Computed values

Q: What does r2SCAN0 give for ScPr7Cs24O24 (No. 8) (remark: 4f moments left out)?
A: The total spin moment per formula unit is 0.00 μB.